a-InGaZnO$_4$, point defect Cl$_\text{i}$, site-averaged by HSE (remark: this method missed its lab check; a learned potential made the glass; often inside a band) -> vertical transition level (0 → -1) relative to the valence band maximum 2.85 eV, 0 → -1 charge transition level below the conduction band bottom, atoms fixed in the relaxed structure of charge state 0 -0.16 eV
a-HfO$_2$, point defect Ce$_\text{Hf}$, site-averaged by HSE (remark: this method missed its lab check; a learned potential made the glass) -> vertical transition level (0 → -1) relative to the valence band maximum 4.38 eV, 0 → -1 charge transition level below the conduction band bottom, atoms fixed in the relaxed structure of charge state 0 1.23 eV, vertical transition level (-1 → 0) relative to the valence band maximum 2.12 eV, -1 → 0 charge transition level below the conduction band bottom, atoms fixed in the relaxed structure of charge state -1 3.49 eV
amorphous Si3N4, P on N's site, mean over sites by HSE (remark: this method missed its lab check in oxides; a learned potential made the glass) -> vertical transition level (+1 → 0) relative to the valence band maximum 1.81 eV, +1 → 0 charge transition level below the conduction band bottom, atoms fixed in the relaxed structure of charge state +1 2.46 eV
amorphous ZrSiO4, H on O's site, mean over sites by HSE (remark: this method missed its lab check; a learned potential made the glass; only 3 of 6 sites gave a value) -> vertical transition level (0 → +1) relative to the valence band maximum 3.36 eV, 0 → +1 charge transition level below the conduction band bottom, atoms fixed in the relaxed structure of charge state 0 2.23 eV, vertical transition level (-1 → 0) relative to the valence band maximum 1.96 eV, -1 → 0 charge transition level below the conduction band bottom, atoms fixed in the relaxed structure of charge state -1 3.53 eV
a-Al$_2$O$_3$, point defect N$_\text{O}$, site-averaged by HSE (remark: this method missed its lab check; a learned potential made the glass) -> vertical transition level (0 → -1) relative to the valence band maximum 3.98 eV, 0 → -1 charge transition level below the conduction band bottom, atoms fixed in the relaxed structure of charge state 0 1.48 eV, vertical transition level (-1 → 0) relative to the valence band maximum 0.84 eV, -1 → 0 charge transition level below the conduction band bottom, atoms fixed in the relaxed structure of charge state -1 4.61 eV
amorphous TiO2, Pb on Ti's site, mean over sites by HSE (remark: this method missed its lab check; a learned potential made the glass) -> vertical transition level (-1 → -2) relative to the valence band maximum 3.06 eV, -1 → -2 charge transition level below the conduction band bottom, atoms fixed in the relaxed structure of charge state -1 1.18 eV, vertical transition level (-2 → -1) relative to the valence band maximum 0.65 eV, -2 → -1 charge transition level below the conduction band bottom, atoms fixed in the relaxed structure of charge state -2 3.59 eV
a-Al$_3$NO$_3$, point defect Cl$_\text{i}$, site-averaged by HSE (remark: this method missed its lab check in oxides; a learned potential made the glass) -> vertical transition level (0 → -1) relative to the valence band maximum 3.36 eV, 0 → -1 charge transition level below the conduction band bottom, atoms fixed in the relaxed structure of charge state 0 1.34 eV
a-Zr$_2$Al$_2$O$_7$, electrons trapped by the film itself, site-averaged by HSE (remark: this method missed its lab check; a learned potential made the glass; only 1 of 6 sites gave a value) -> vertical transition level (-1 → -2) relative to the valence band maximum 5.54 eV, -1 → -2 charge transition level below the conduction band bottom, atoms fixed in the relaxed structure of charge state -1 -0.37 eV
amorphous HfSiO4, interstitial F, mean over sites by HSE (remark: this method missed its lab check; a learned potential made the glass; only 1 of 6 sites gave a value) -> vertical transition level (-1 → 0) relative to the valence band maximum 0.02 eV, -1 → 0 charge transition level below the conduction band bottom, atoms fixed in the relaxed structure of charge state -1 6.02 eV
a-SiO$_2$, point defect P$_\text{Si}$, site-averaged by HSE (remark: this method missed its lab check; a learned potential made the glass; HSE06 spreads holes too much in silica) -> vertical transition level (0 → +1) relative to the valence band maximum 2.17 eV, 0 → +1 charge transition level below the conduction band bottom, atoms fixed in the relaxed structure of charge state 0 5.32 eV, vertical transition level (-1 → 0) relative to the valence band maximum 2.64 eV, -1 → 0 charge transition level below the conduction band bottom, atoms fixed in the relaxed structure of charge state -1 4.85 eV
a-Sc$_2$O$_3$, point defect Al$_\text{i}$, site-averaged by HSE (remark: this method missed its lab check; a learned potential made the glass) -> vertical transition level (+1 → +2) relative to the valence band maximum 2.28 eV, +1 → +2 charge transition level below the conduction band bottom, atoms fixed in the relaxed structure of charge state +1 3.21 eV
a-ZrO$_2$, point defect Al$_\text{i}$, site-averaged by HSE (remark: this method missed its lab check; a learned potential made the glass) -> vertical transition level (+1 → +2) relative to the valence band maximum 2.66 eV, +1 → +2 charge transition level below the conduction band bottom, atoms fixed in the relaxed structure of charge state +1 2.54 eV